{"compound": "LaRh12B6", "space_group": "R-3m", "method": "r2SCAN", "bandwidth of hyperbolic dispersion [eV]": 0.00, "mean ε2 over 800–2500 nm (interband only, no Drude term)": 45}
{"compound": "CrGaTe3", "space_group": "P21/m, No. 11", "method": "r2SCAN+rVV10", "magnitude of the Cr spin magnetic moment with spin-orbit coupling [μB]": 3.19}
{"compound": "LaLiGe2", "space_group": "Pnma, No. 62", "system": "p-type conduction", "method": "HSE06 + spin-orbit coupling", "Seebeck coefficient S at T = 600 K and doping concentration 1e+18 cm⁻³ [uV/K]": 6, "Seebeck coefficient S at T = 600 K and doping concentration 1e+19 cm⁻³ [uV/K]": 6, "Seebeck coefficient S at T = 600 K and doping concentration 1e+20 cm⁻³ [uV/K]": 7, "Seebeck coefficient S at T = 600 K and doping concentration 1e+21 cm⁻³ [uV/K]": 6}
{"compound": "GaLi5S4", "space_group": "P21/m, No. 11", "method": "r2SCAN", "convex hull distance ΔE_hull [meV/atom]": 15, "cohesive energy per atom [eV per atom]": 3.62, "density [g/cm³]": 2.30}